DFT results

Within HSE06 with spin–orbit coupling, holes in 3C-aluminum nitride is found to have a (PF/τ)_max (300 K) of 47 ×10¹⁰ W/(m K² s), a (PF/τ)_max (600 K) of 98 ×10¹⁰ W/(m K² s) and a (PF/τ)_max (900 K) of 140 ×10¹⁰ W/(m K² s).

Mobile electrons in alpha-barium pentafluoroaluminate was studied in HSE06 with spin–orbit coupling, where its (PF/τ)_max (300 K) equals 2.9 ×10¹⁰ W/(m K² s), its (PF/τ)_max (600 K) equals 8.3 ×10¹⁰ W/(m K² s) and its (PF/τ)_max (900 K) equals 15 ×10¹⁰ W/(m K² s).

Holes in N₃WY (P2₁/m) was studied in HSE06 with spin–orbit coupling, where its (PF/τ)_max (300 K) equals 21 ×10¹⁰ W/(m K² s), its (PF/τ)_max (600 K) equals 44 ×10¹⁰ W/(m K² s) and its (PF/τ)_max (900 K) equals 56 ×10¹⁰ W/(m K² s).

Holes in CdMgSSe (P3m1) was studied in r2SCAN with spin–orbit coupling, where its (PF/τ)_max (300 K) equals 5.3 ×10¹⁰ W/(m K² s), its (PF/τ)_max (600 K) equals 18 ×10¹⁰ W/(m K² s) and its (PF/τ)_max (900 K) equals 33 ×10¹⁰ W/(m K² s).

Holes in AgAuO2 (P21/c) was studied in r2SCAN with spin–orbit coupling (remark: The undoped crystal's own electrons and holes change the coefficient by 10 μV/K or more up to 10¹⁹ per cm³ at 900 K, and the second set's often at heavier doping and lower temperature too. Those values, of which some even have their sign reversed, hang on the gap, and on giving electrons and holes the same relaxation time. r2SCAN usually makes a gap too narrow. HSE06 gives these bands a gap of 1.85 eV), where its maximum S²σ/τ at 300 K for abs(S) ≥ 100 μV/K equals 8.9 ×10¹⁰ W/(m K² s).

Mobile electrons in chalcopyrite MgP₂Sn was studied in HSE06 with spin–orbit coupling, where its (PF/τ)_max (300 K) equals 22 ×10¹⁰ W/(m K² s), its (PF/τ)_max (600 K) equals 66 ×10¹⁰ W/(m K² s) and its (PF/τ)_max (900 K) equals 100 ×10¹⁰ W/(m K² s).

Within r2SCAN with spin–orbit coupling, mobile electrons in BLi₂NaO₈P₂ (P1̄) is found to have a (PF/τ)_max (300 K) of 3.2 ×10¹⁰ W/(m K² s), a (PF/τ)_max (600 K) of 8.8 ×10¹⁰ W/(m K² s) and a (PF/τ)_max (900 K) of 16 ×10¹⁰ W/(m K² s).

Holes in rubidium permanganate (Pnma) was studied in r2SCAN with spin–orbit coupling (remark: The holes are so heavy that they may hop rather than move in bands, which the calculation assumes), where its (PF/τ)_max (300 K) equals 8.5 ×10¹⁰ W/(m K² s), its (PF/τ)_max (600 K) equals 12 ×10¹⁰ W/(m K² s) and its (PF/τ)_max (900 K) equals 12 ×10¹⁰ W/(m K² s).

Within r2SCAN with spin–orbit coupling, electrons in BaGa2SiS6 (P1) is found to have a (PF/τ)_max (300 K) of 7.5 ×10¹⁰ W/(m K² s), a (PF/τ)_max (600 K) of 21 ×10¹⁰ W/(m K² s) and a (PF/τ)_max (900 K) of 36 ×10¹⁰ W/(m K² s).

Mobile electrons in BaF₈In₂ (C2/m) was studied in r2SCAN with spin–orbit coupling, where its (PF/τ)_max (300 K) equals 2.9 ×10¹⁰ W/(m K² s), its (PF/τ)_max (600 K) equals 8.0 ×10¹⁰ W/(m K² s) and its (PF/τ)_max (900 K) equals 14 ×10¹⁰ W/(m K² s).

Within HSE06 with spin–orbit coupling, holes in barium dititanate (Pnma) (remark: The holes are so heavy that they may hop rather than move in bands, which the calculation assumes) is found to have a (PF/τ)_max (300 K) of 15 ×10¹⁰ W/(m K² s), a (PF/τ)_max (600 K) of 21 ×10¹⁰ W/(m K² s) and a (PF/τ)_max (900 K) of 24 ×10¹⁰ W/(m K² s).

Mobile electrons in B32 lithium aluminide was studied in r2SCAN with spin–orbit coupling (remark: The undoped crystal's own electrons and holes change the coefficient by 10 μV/K or more up to 10²¹ per cm³ at 300 K, up to 10²¹ at 600 K and up to 10²¹ at 900 K, and the second set's often at heavier doping and lower temperature too. Those values hang on the overlap, and on giving electrons and holes the same relaxation time. r2SCAN can close a real gap. HSE06 gives these bands no gap), where its (PF/τ)_max (300 K) equals 10 ×10¹⁰ W/(m K² s), its (PF/τ)_max (600 K) equals 33 ×10¹⁰ W/(m K² s) and its (PF/τ)_max (900 K) equals 59 ×10¹⁰ W/(m K² s).

Within HSE06 with spin–orbit coupling, electrons in Cu2MgSnSe4 (I-4) is found to have a maximum S²σ/τ at 300 K for abs(S) ≥ 100 μV/K of 1.4 ×10¹⁰ W/(m K² s) and a maximum S²σ/τ at 600 K for abs(S) ≥ 100 μV/K of 9.0 ×10¹⁰ W/(m K² s).

Holes in pyrochlore Y2Ti2O7 (Fd-3m) was studied in r2SCAN with spin–orbit coupling, where its (PF/τ)_max (300 K) equals 37 ×10¹⁰ W/(m K² s), its (PF/τ)_max (600 K) equals 56 ×10¹⁰ W/(m K² s) and its (PF/τ)_max (900 K) equals 55 ×10¹⁰ W/(m K² s).

Mobile electrons in Al₂MgSe₄ (R3̄m) was studied in HSE06 with spin–orbit coupling, where its maximum S²σ/τ at 300 K for abs(S) ≥ 100 μV/K equals 1.9 ×10¹⁰ W/(m K² s).

Electrons in SrBi2Ta2O9 (I4/mmm) was studied in r2SCAN with spin–orbit coupling, where its (PF/τ)_max (300 K) equals 6.5 ×10¹⁰ W/(m K² s), its (PF/τ)_max (600 K) equals 16 ×10¹⁰ W/(m K² s) and its (PF/τ)_max (900 K) equals 25 ×10¹⁰ W/(m K² s).

Holes in CaBe2As2 (P-3m1) was studied in r2SCAN with spin–orbit coupling (remark: The undoped crystal's own electrons and holes change the coefficient by 10 μV/K or more up to 10¹⁸ per cm³ at 900 K, and the second set's often at heavier doping and lower temperature too. Those values hang on the gap, and on giving electrons and holes the same relaxation time. r2SCAN usually makes a gap too narrow. HSE06 gives these bands a gap of 1.14 eV), where its (PF/τ)_max (300 K) equals 3.8 ×10¹⁰ W/(m K² s), its (PF/τ)_max (600 K) equals 13 ×10¹⁰ W/(m K² s) and its (PF/τ)_max (900 K) equals 25 ×10¹⁰ W/(m K² s).

Mobile electrons in InSbSe₂ (R3̄m) was studied in r2SCAN with spin–orbit coupling (remark: The undoped crystal's own electrons and holes change the coefficient by 10 μV/K or more up to 10²⁰ per cm³ at 300 K, up to 10²⁰ at 600 K and up to 10²⁰ at 900 K, and the second set's often at heavier doping and lower temperature too. Those values, of which some even have their sign reversed, hang on the overlap, and on giving electrons and holes the same relaxation time. r2SCAN can close a real gap. HSE06 gives these bands no gap), where its maximum S²σ/τ at 900 K for abs(S) ≥ 100 μV/K equals 97 ×10¹⁰ W/(m K² s).

Within r2SCAN with spin–orbit coupling, holes in molybdenum dinitride (P6̄m2) (remark: The undoped crystal's own electrons and holes change the coefficient by 10 μV/K or more up to 10¹⁸ per cm³ at 900 K, and the second set's often at heavier doping and lower temperature too. Those values hang on the gap, and on giving electrons and holes the same relaxation time. r2SCAN usually makes a gap too narrow. HSE06 gives these bands a gap of 1.17 eV) is found to have a maximum S²σ/τ at 300 K for abs(S) ≥ 100 μV/K of 4.1 ×10¹⁰ W/(m K² s) and a maximum S²σ/τ at 600 K for abs(S) ≥ 100 μV/K of 18 ×10¹⁰ W/(m K² s).

Mobile electrons in arsenic triselenide (R3̄m) was studied in r2SCAN with spin–orbit coupling (remark: The undoped crystal's own electrons and holes change the coefficient by 10 μV/K or more up to 10¹⁸ per cm³ at 600 K and up to 10¹⁹ at 900 K, and the second set's often at heavier doping and lower temperature too. Those values hang on the gap, and on giving electrons and holes the same relaxation time. r2SCAN usually makes a gap too narrow. HSE06 gives these bands a gap of 0.74 eV), where its (PF/τ)_max (300 K) equals 15 ×10¹⁰ W/(m K² s), its (PF/τ)_max (600 K) equals 52 ×10¹⁰ W/(m K² s) and its (PF/τ)_max (900 K) equals 95 ×10¹⁰ W/(m K² s).

Electrons in ZrSn2Se4 (Pbam) was studied in r2SCAN with spin–orbit coupling (remark: The undoped crystal's own electrons and holes change the coefficient by 10 μV/K or more up to 10¹⁸ per cm³ at 600 K and up to 10¹⁹ at 900 K, and the second set's often at heavier doping and lower temperature too. Those values hang on the gap, and on giving electrons and holes the same relaxation time. r2SCAN usually makes a gap too narrow. HSE06 gives these bands a gap of 0.99 eV), where its (PF/τ)_max (300 K) equals 21 ×10¹⁰ W/(m K² s), its (PF/τ)_max (600 K) equals 33 ×10¹⁰ W/(m K² s) and its (PF/τ)_max (900 K) equals 42 ×10¹⁰ W/(m K² s).

Within r2SCAN with spin–orbit coupling, holes in CaSb₂SrZn (Cmc2₁) (remark: The undoped crystal's own electrons and holes change the coefficient by 10 μV/K or more up to 10¹⁹ per cm³ at 600 K and up to 10¹⁹ at 900 K, and the second set's often at heavier doping and lower temperature too. Those values, of which some even have their sign reversed, hang on the gap, and on giving electrons and holes the same relaxation time. r2SCAN usually makes a gap too narrow. HSE06 gives these bands a gap of 0.42 eV) is found to have a (PF/τ)_max (300 K) of 2.9 ×10¹⁰ W/(m K² s), a (PF/τ)_max (600 K) of 9.6 ×10¹⁰ W/(m K² s) and a (PF/τ)_max (900 K) of 17 ×10¹⁰ W/(m K² s).

Electrons in Mg7Si8O22(O2) (C2/m) was studied in r2SCAN with spin–orbit coupling (remark: The electrons are so heavy that they may hop rather than move in bands, which the calculation assumes), where its (PF/τ)_max (300 K) equals 1.6 ×10¹⁰ W/(m K² s), its (PF/τ)_max (600 K) equals 0.94 ×10¹⁰ W/(m K² s) and its (PF/τ)_max (900 K) equals 0.65 ×10¹⁰ W/(m K² s).

Holes in silver tetrafluoroaurate (I4/mcm) was studied in HSE06 with spin–orbit coupling (remark: The holes are so heavy that they may hop rather than move in bands, which the calculation assumes), where its (PF/τ)_max (300 K) equals 11 ×10¹⁰ W/(m K² s), its (PF/τ)_max (600 K) equals 13 ×10¹⁰ W/(m K² s) and its (PF/τ)_max (900 K) equals 12 ×10¹⁰ W/(m K² s).